DFT results

formula & space group & theory & cell volume V (10 atoms) [Å³] & volume per atom [Å³] \\
\hline
triclinic HgMnI$_3$ & P$\bar{1}$, triclinic & r2SCAN+U+rVV10 & 380.2 & 38.02 \\